{"compound": "anatase titanium dioxide", "system": "Au_i diffusion, charge state +1", "method": "hybrid DFT (HSE06)", "migration barrier (in all three dimensions) [eV]": 1.07}
{"compound": "cubic ordered In0.75Ga0.25Sb", "space_group": "No. 215", "system": "In_i diffusion, ion charge: 3, path: the easiest", "method": "r2SCAN+rVV10 on a learned potential's paths", "migration barrier [eV]": 0.69}